Calculated properties

Crystal	Symmetry	Theory	Result
tetragonal ScZrNi2Pb2	P-4m2	r²SCAN	unit cell volume (6 atoms) 119.8 Å³; volume per atom 19.97 Å³
ScPuO4	R-3m	r²SCAN+U	unit cell volume (hexagonal axes, Z = 3) 209.7 Å³
orthorhombic Cd4ZnTe5	Imm2	r²SCAN	unit cell volume 676.3 Å³; number of formula units Z 2
tetragonal MgCd2ZnTe4	P-42m	AM05	unit cell volume 260.1 Å³; number of formula units Z 1
trigonal MnFeScRhO6	P3m1	r²SCAN+U	unit cell volume (10 atoms) 109.2 Å³
tetragonal SrSn2Bi	P4/mmm	GGA-PBE	unit cell volume (Z = 1) 122.0 Å³; volume per atom 30.50 Å³
rhombohedral Ba2Pd6GaAs	R-3m	r²SCAN	unit cell volume (hexagonal axes) 657.5 Å³; number of atoms in the cell 30
Ta5Re6Si	Cmmm	GGA-PBEsol	unit cell volume (24 atoms) 372.9 Å³